{"compound": "TiIr4", "space_group": "I4/m", "method": "r²SCAN", "unit cell volume (Z = 2) [Å³]": 143.6}